1. N2 Se2 Sr5 (C2/m): r2SCAN+rVV10 S_vib at 50 K 41.4 J/(mol K), S_vib at 100 K 119.7 J/(mol K), S_vib at 200 K 240.3 J/(mol K), S_vib at 298 K 321.3 J/(mol K), S_vib at 600 K 472.5 J/(mol K), S_vib at 1000 K 585.9 J/(mol K)
2. C10H8Cl2MnN2 (Pban): r2SCAN+rVV10 constant-volume heat capacity at 50 K 55 J/(mol K), constant-volume heat capacity at 100 K 115 J/(mol K), constant-volume heat capacity at 200 K 179 J/(mol K), constant-volume heat capacity at 298 K 235 J/(mol K), constant-volume heat capacity at 600 K 373 J/(mol K), constant-volume heat capacity at 1000 K 460 J/(mol K)
3. Be4 Cu1 O5 (Imma): harmonic phonons (r2SCAN+U, with PBEsol+U's Born charges) upper limit over lower limit of the lowest-frequency gap in the r2SCAN+U phonon spectrum (set to 1 without a gap) 1, phonon zero-point energy E_ZP from r2SCAN with a Hubbard U correction 105.3 meV per atom, lattice vibrational entropy at 298 K from r²SCAN+U harmonic phonons 92 J/(mol K), vibrational heat capacity C_v at 298 K from r2SCAN+U harmonic phonons 140 J/(mol K)
4. Mo1 Zn3 (Pm-3m): PBEsol+DMFT electronic specific heat coefficient C_el/T 3.076 mJ/(mol K²)
5. Pt1 Ru1 W2 (P4/mmm): PBEsol+DMFT electronic specific heat coefficient C_el/T 5.400 mJ/(mol K²)
6. VTe2 (R3m), at 1.5 GPa: PBEsol+DMFT electronic specific heat coefficient C_el/T 16.905 mJ/(mol K²)
7. γ-SeO2 (Pmc21): r2SCAN+rVV10 constant-volume heat capacity at 50 K 13.5 J/(mol K), constant-volume heat capacity at 100 K 28.5 J/(mol K), constant-volume heat capacity at 200 K 46.5 J/(mol K), constant-volume heat capacity at 298 K 56.4 J/(mol K), constant-volume heat capacity at 600 K 68.4 J/(mol K), constant-volume heat capacity at 1000 K 72.3 J/(mol K); vs experimental value: SeO2 (P42/mbc): heat capacity 13.937 cal/(mol K) (298 K)
8. Ba2 Ir1 N1 Se1 (P4/mmm): r2SCAN+rVV10 hull distance 88 meV per atom, E_coh 5.21 eV atom⁻¹, N(E_F) 0.15 per eV per atom, bare electronic specific heat coefficient γ 1.80 mJ/(mol K²), ρ_calc 7.48 g/cm^3, DFT+SOC formation energy -1.300 eV atom⁻¹